Computed values

YNiAuZn in #160 ((0001) biaxial strain, ε = +2.25%) was studied in SevenNet-l3i5 (machine-learned potential), where its wavenumber of the lowest-lying optical phonon at the Brillouin zone centre (negative if imaginary) equals 87.46 cm⁻¹.
Within HSE06 hybrid DFT, Ca3ZnAg2 in #123 is found to have a wavenumber of the lowest-lying optical phonon at the Brillouin zone centre (negative if imaginary) of 60.65 cm⁻¹.
Within PET-OMat-S+D3(BJ) (machine-learned potential), Cs2Li4Br5Cl in #121 (at 1 GPa) is found to have a wavenumber of the lowest-lying optical phonon at the Brillouin zone centre (negative if imaginary) of 55.04 cm⁻¹.
Within HISS, TiGe in #198 is found to have a wavenumber of the lowest-lying optical phonon at the Brillouin zone centre (negative if imaginary) of -32.61 cm⁻¹.
1T-palladium ditelluride (uniaxial strain ∥ [11-20]: +2%, transverse dimensions constant) was studied in HSE06 hybrid DFT, where its wavenumber of the lowest-lying optical phonon at the Brillouin zone centre (negative if imaginary) equals 63.11 cm⁻¹.
In3AlAsSb3 in Pm was studied in SOGGA, where its wavenumber of the lowest-lying optical phonon at the Brillouin zone centre (negative if imaginary) equals 25.52 cm⁻¹.
Zr4RuCu in Cmmm was studied in r2SCAN meta-GGA, where its wavenumber of the lowest-lying optical phonon at the Brillouin zone centre (negative if imaginary) equals 99.32 cm⁻¹.
Ba2Ag2SeTeBr2 in P4mm was studied in HISS+SOC, where its wavenumber of the lowest-lying optical phonon at the Brillouin zone centre (negative if imaginary) equals 23.86 cm⁻¹.